{"compound": "SnO2-ZnO-In2O3-MgO glass (30.5 mol% ZnO, 24.9 mol% MgO and 13 mol% In2O3, balance SnO2)", "method": "r2SCAN with HSE06's shift", "remark": "a learned potential made the glass", "n(633 nm)": 2.038}
{"compound": "Si0.57N0.43 glass (density 2.342 g/cm³)", "method": "r2SCAN with HSE06's shift", "remark": "a learned potential made the glass; this method failed a lab check: refractive index", "n(633 nm)": 2.773}
{"compound": "amorphous Sn53Zn47 oxide", "method": "r2SCAN with HSE06's shift", "remark": "a learned potential made the glass", "n(633 nm)": 2.067}
{"compound": "amorphous Ga53In25Al12Zn10 oxide", "method": "r2SCAN with HSE06's shift", "remark": "a learned potential made the glass", "n(633 nm)": 1.925}
{"compound": "Ga0.37In0.33Sn0.3O1.65 glass", "method": "r2SCAN with HSE06's shift", "remark": "a learned potential made the glass", "n(633 nm)": 2.017}
{"compound": "ZnO-SnO2-SiO2 glass (30 mol% SnO2 and 17 mol% SiO2, balance ZnO)", "method": "r2SCAN with HSE06's shift", "remark": "a learned potential made the glass", "n(633 nm)": 1.930}